Simulation summary

| Formula | Space group | Case | Method | Remark | Result |
|---|---|---|---|---|---|
| Rb2NpBr4Cl2 | C2/m | - | r2SCAN+rVV10 | - | m_e* 6.60 m_0 |
| La3NS3 | Pnma | - | DFT-r2SCAN | - | density 5.14 g cm⁻³; decomposition energy (negative if stable) -24 meV per atom; E_coh 5.98 eV per atom |
| V2CrIrN | P4/mmm | - | DFT-r2SCAN | - | average QTAIM charge of V 1.29 e; average QTAIM charge of Cr 0.98 e; average QTAIM charge of Ir -1.81 e; average QTAIM charge of N -1.76 e |
| AgSn2Te3 | Immm | - | LAK | doubtful: it includes the strain energy of another functional's geometry | heat of formation -0.09 eV per atom |
| MgPb2Sn2S5 | R3m | - | DFT-PBEsol | - | volume per atom 23.3 Å3/atom |
| sodalite-type Ca4Al6O13 | - | (111) facet | DFT-r2SCAN | may be polar | surface energy σ 1.55 J/m2 |
| Cs2TlTaO4 | Imm2 | - | DFT-r2SCAN | has imaginary modes | softest phonon mode frequency (negative if unstable) -41 cm-1; phonon cut-off frequency ν_max 856 cm-1 |
| Cc Cu2GeSe3(010) on Pnma YScO3(100) | - | - | r2SCAN+rVV10 with HSE06 band edges | - | valence band offset E_v(Cu2GeSe3) − E_v(YScO3) 3.35 eV; conduction band offset E_c(Cu2GeSe3) − E_c(YScO3) -2.47 eV |
| NbW3SSe7 | P3m1 | - | GFN1-xTB (tight binding) | - | density of electronic states g(E) within roughly 0.4 eV on either side of the Fermi level 0.329 states/eV per atom |
| Al2AmS4 | Cccm | - | DFT-r2SCAN | - | Al 3p electron count per atom (filled states) 1.6; Am 6d electron count per atom (filled states) 1.4; Am 5f electron count per atom (filled states) 7.0; band center ε_5f − E_VBM of occupied Am states -0.15 eV; S 3p electron count per atom (filled states) 4.7; band center ε_3p − E_VBM of occupied S states -4.50 eV |
| 4H-SnS2 | - | - | r2SCAN and r2SCAN+rVV10 | signs depend on the cell's orientation | purely electronic Pockels coefficient r51 0.92 pm/V; purely electronic Pockels coefficient r33 0.77 pm/V; purely electronic Pockels coefficient r13 0.63 pm/V |
| Ca4P2Te | Fd-3m | - | r2SCAN with spin–orbit coupling | - | band gap E_g including spin-orbit coupling (r2SCAN) 1.89 eV |
| YSc2MgPd4 | R-3m | - | DFT-r2SCAN | - | main component V_zz of the EFG tensor at Mg -0.38 ×10²¹ V/m²; electric field gradient asymmetry η at the magnesium nucleus 0.00; magnitude of the Mg quadrupole coupling constant 1.85 MHz; highest nuclear quadrupole resonance frequency of magnesium 0.555 MHz |
| TlYBr4 | C2/m | - | r2SCAN+rVV10 shifted to the HSE06 gap | - | refractive index extrapolated to infinite wavelength 1.97; ion-clamped dielectric constant 3.86; refractive index at 589 nm 2.03; long-wavelength refractive-index anisotropy 0.115; birefringence Δn at 589 nm 0.136; Abbe number (ν_d) 21 |
| 1T-LiVS2 | - | - | DFT-r2SCAN | - | magnetic moment 0.00 Bohr magnetons per atom |
| SrMn2As2 | I4/mmm | T = 600 K | DFT-r2SCAN | - | 50% quantile of the κ_L-weighted phonon frequency distribution for a 100 nm grain size 64 cm-1; 90% quantile of the κ_L-weighted phonon frequency distribution for a 100 nm grain size 191 cm-1 |